Compound & Space group & System & Theory & Remark & Surface formation energy [J/m^2] \\
\hline
Pb3Sb4O9 & R3c & (01-12) surface & r²SCAN & - & 0.3 \\
Sc2Te & C2/m & (101) surface & r2SCAN+rVV10 & - & 1.0 \\
MgAg2Cd2(31-1) & C2/m & - & r²SCAN & perhaps lowered by a distortion & 0.8 \\
MnCu7 & Fm-3m & (100) surface & r²SCAN & - & 1.7 \\
FeCo2B(110) & Pnma & - & r²SCAN & - & 2.5 \\
Ti4ON4(001) & Cm & - & r²SCAN & - & 1.2 \\
LiFeAlH6 & R3 & (2-1-19) surface, no spin & r²SCAN & - & 0.8 \\
ordered LaSe0.8S0.2(110) & I4/mmm & film thickness 12.0 Å & HSE06 & doubtful: it includes the strain energy of another functional's geometry & 0.5 \\
HfPdSi(210) & Pnma & - & r²SCAN & - & 1.9 \\
CoPt8(301) & I4/mmm & terminated by CoPt8 over CoPt8 & r²SCAN & - & 1.7 \\
Tl2PdAs4Se8 & Cm & (100) surface & r2SCAN+rVV10 & - & 0.2 \\
La4AsSe3(101) & I4/mmm & terminated by half a layer of LaSe over LaSe and LaAs & r2SCAN+rVV10 & - & 1.0 \\
CaNiAs(0001) & P-6m2 & terminated by half a layer of Ca over NiAs & r²SCAN & - & 1.3 \\
ordered CuGa0.5Al1.5PSe2(130) & C2 & - & r2SCAN+rVV10 & - & 0.8 \\
GdCrB4 & Pbam & (211) surface & r2SCAN+rVV10 & - & 2.8 \\
Zn2Sn2SbP3 & C2 & (001) surface, ending in half a plane of Sb over Zn & r2SCAN+rVV10 & - & 0.8 \\
LaCu4Si2(131) & Cmmm & - & r²SCAN & - & 1.4 \\
Ga3AlP3Sb & R3m & (11-20) surface, 6.0 Å film & PBEsol+D3(BJ) & doubtful: it includes the strain energy of another functional's geometry & 1.0 \\
HfSiO4 & I41/amd & (310) surface & r²SCAN & - & 1.4 \\
Fe4Pd4Ni5(100) & I4/m & film thickness 4.7 Å & AM05 & doubtful: it includes the strain energy of another functional's geometry & 2.5 \\
K3SbS4 & I-43m & (411) surface & r²SCAN & may be polar & 0.4 \\
Cs2Te2S & P21 & (100) surface & r2SCAN+rVV10 & - & 0.3 \\
BaCdBiF(100) & P4/nmm & film thickness 4.6 Å & SevenNet-l3i5+D3(BJ) (machine-learned potential) & - & 0.5 \\
CaYAlSiO6 & Pc & (20-1) surface & r²SCAN & - & 1.5 \\
Ba7TiO2(O2)7(010) & Cm & - & PBEsol & - & 0.7 \\
Ni2CuSi(001) & P4/mmm & spin-restricted & r²SCAN & - & 1.9 \\
As2O3(101) & P21 & - & r2SCAN+rVV10 & - & 0.5 \\
ErRhIn(20-21) & P-62m & - & r²SCAN & - & 1.3 \\
In3P2As & P63mc & (10-10) surface, 7.3 Å film & mBEEF & doubtful: it includes the strain energy of another functional's geometry & 0.5 \\
A15 Nb3Ga(110) & Pm-3n & - & r²SCAN & - & 2.2 \\
RbHgSbSe3(111) & P21/c & terminated by RbHgSe over Se & r2SCAN+rVV10 & - & 0.3 \\
CaYCuSe3(011) & Cmcm & terminated by Cu over Se & r²SCAN & - & 0.5 \\